DFT results

Formula & Symmetry & Theory & Result \\
\hline
MgIrPdAl & F-43m & r2SCAN & N(EF) including spin-orbit coupling 0.34 per eV per atom \\
Co7Ir & Fm-3m & r2SCAN & N(EF) including spin-orbit coupling 0.69 per eV per atom; atomization energy per atom with SOC 4.84 eV/atom \\